First-principles data

r²SCAN+rVV10 run on TlGdSe2 (R-3m), at 600 K finished: median mean free path of heat-carrying phonons = 3.3 nm, median group velocity of heat-carrying phonons = 1.6 km s⁻¹, median relaxation time of heat-carrying phonons = 2.6 ps
r²SCAN+rVV10 run on CuGa5Te8 (No. 111), for T = 600 K finished: median mean free path of heat-carrying phonons = 36 nm, median group velocity of heat-carrying phonons = 1.7 km s⁻¹, median relaxation time of heat-carrying phonons = 20 ps